1. Ba2Pt3 (Cmce): r2SCAN+rVV10 unit cell volume 495.2 Å³, number of atoms in the cell 20
2. NbNi5 (P-1): r2SCAN meta-GGA unit cell volume 69.08 Å³, number of atoms in the cell 6
3. tetragonal VPt4 (I4/m): r2SCAN meta-GGA unit cell volume (Z = 2) 147.7 Å³, volume per atom 14.77 Å³
4. 4H-NbSe2 (P-6m2): r2SCAN+rVV10 unit cell volume 268.9 Å³, number of atoms in the cell 12
5. Y4Sb2PBi (P4/mmm): PET-OMat-S (machine-learned potential) unit cell volume 229.5 Å³, number of formula units Z 1
6. monoclinic Ag2In2TeSe3 (C2): r2SCAN+rVV10 unit cell volume 464.3 Å³, number of atoms in the cell 16
7. tetragonal copper indium oxide (P4mm): DFT (PBE) unit cell volume (Z = 1) 53.18 Å³
8. SiSn (F-43m): DFT (PBE) unit cell volume 223.8 Å³, number of formula units Z 4
9. LiBF4 (Pmn21): r2SCAN meta-GGA unit cell volume 116.9 Å³, number of formula units Z 2
10. spinel cobalt ferrite: r2SCAN+rVV10 unit cell volume 584.1 Å³, number of formula units Z 8
11. tetragonal TiV4Si3 (I4/mcm): PET-OMAD-S (machine-learned potential) unit cell volume 416.9 Å³, number of atoms in the cell 32
12. monoclinic Ba3Sn2P4 (P21/c): r2SCAN+rVV10 unit cell volume 1105 Å³, number of atoms in the cell 36
13. tetragonal WAl (P4/nmm): MS1 unit cell volume (Z = 2) 61.11 Å³, volume per atom 15.28 Å³
14. orthorhombic BaSr2Y3Ag3In3 (Imm2): PET-OMAD-S (machine-learned potential) unit cell volume (24 atoms) 663.7 Å³
15. orthorhombic ZrTi3O8 (Cmmm): r2SCAN+rVV10 unit cell volume 262.4 Å³, number of atoms in the cell 24
16. monoclinic Ta5NbN3 (Cm): r2SCAN meta-GGA unit cell volume 239.6 Å³, number of atoms in the cell 18
17. trigonal Ga4P3As (P3m1): SevenNet-l3i5+D3(BJ) (machine-learned potential) unit cell volume 166.1 Å³, number of formula units Z 1
18. zinc-blende cobalt mononitride: optB88-vdW unit cell volume (Z = 4) 76.80 Å³
19. tetragonal Rb2CdGeSe4 (I-42m): r2SCAN meta-GGA unit cell volume (Z = 2) 479.4 Å³
20. triclinic CaMgZn2Bi2N6 (P1): r2SCAN meta-GGA unit cell volume 179.3 Å³, number of formula units Z 1, volume per atom 14.94 Å³
21. monoclinic Na2Al2SSe3 (C2): DFT (PBEsol) unit cell volume 397.3 Å³, number of formula units Z 2
22. cubic AuAl (P213): HISS+SOC unit cell volume (Z = 4) 130.3 Å³
23. orthorhombic W2BC2 (Imm2): r2SCAN meta-GGA unit cell volume (Z = 2) 93.76 Å³
24. monoclinic Pd6Zn2Bi (C2/m): r2SCAN meta-GGA unit cell volume 289.6 Å³, number of formula units Z 2